[r²SCAN+rVV10] PbTiO4 (space group Pca21): volume of the conventional unit cell = 831.6 Å³, number of atoms in the cell = 72, volume per atom = 11.55 Å³
[r2SCAN] Nb2Ni3B2 (space group Cmmm): conventional cell volume = 155.0 Å³, number of atoms in the cell = 14, volume per atom = 11.07 Å³
[r2SCAN] C2Nb2Ta (space group R-3m): cell volume V (hexagonal axes) = 193.4 Å³, number of atoms in the cell = 15, volume per atom = 12.89 Å³
[PBE] CeScSi-type GdGeTi: volume of the unit cell = 259.2 Å³, number of atoms in the cell = 12, volume per atom = 21.60 Å³